non-crystalline Sb0.32S0.3Ge0.25Ga0.13 by r²SCAN+rVV10 (remark: a learned potential made the glass; its conductivities tend to be high) → Cahill-Watson-Pohl minimum thermal conductivity at room temperature 0.44 W/(m K), Cahill–Pohl κ_min(T → ∞) 0.45 W/(m K), longitudinal speed of sound 3.35 km/s, vT 1.91 km/s
non-crystalline Ga0.29Se0.29S0.24Sb0.18 by r²SCAN+rVV10 (remark: a learned potential made the glass; its conductivities tend to be high) → Cahill-Watson-Pohl minimum thermal conductivity at room temperature 0.41 W/(m K), Cahill–Pohl κ_min(T → ∞) 0.42 W/(m K), longitudinal speed of sound 3.18 km/s, vT 1.77 km/s
non-crystalline Se0.62Sb0.31Ge0.07 by r²SCAN+rVV10 (remark: a learned potential made the glass; its conductivities tend to be high) → Cahill-Watson-Pohl minimum thermal conductivity at room temperature 0.27 W/(m K), Cahill–Pohl κ_min(T → ∞) 0.27 W/(m K), longitudinal speed of sound 2.27 km/s, vT 1.24 km/s
non-crystalline Ca0.5Si0.5O1.5 by r²SCAN+rVV10 (remark: a learned potential made the glass) → Cahill-Watson-Pohl minimum thermal conductivity at room temperature 1.0 W/(m K), Cahill–Pohl κ_min(T → ∞) 1.2 W/(m K), longitudinal speed of sound 5.82 km/s, vT 3.15 km/s
non-crystalline C0.69N0.13Si0.11O0.07 (3.003 g/cc) by r²SCAN+rVV10 (remark: a learned potential made the glass; the glass is under strong stress; the alloy has partly unmixed) → Cahill-Watson-Pohl minimum thermal conductivity at room temperature 1.9 W/(m K), Cahill–Pohl κ_min(T → ∞) 3.7 W/(m K), longitudinal speed of sound 12.4 km/s, vT 7.14 km/s
amorphous Ge14S50Se36 by r²SCAN+rVV10 (remark: a learned potential made the glass; its conductivities tend to be high) → Cahill-Watson-Pohl minimum thermal conductivity at room temperature 0.28 W/(m K), Cahill–Pohl κ_min(T → ∞) 0.28 W/(m K), longitudinal speed of sound 2.26 km/s, vT 1.23 km/s
non-crystalline Te0.5Ge0.38In0.12 by r²SCAN+rVV10 (remark: a learned potential made the glass; its conductivities tend to be high) → Cahill-Watson-Pohl minimum thermal conductivity at room temperature 0.31 W/(m K), Cahill–Pohl κ_min(T → ∞) 0.31 W/(m K), longitudinal speed of sound 2.64 km/s, vT 1.47 km/s
non-crystalline Ti0.79La0.13Nb0.08O1.98 by r²SCAN+rVV10 (remark: a learned potential made the glass) → Cahill-Watson-Pohl minimum thermal conductivity at room temperature 1.1 W/(m K), Cahill–Pohl κ_min(T → ∞) 1.3 W/(m K), longitudinal speed of sound 6.14 km/s, vT 3.13 km/s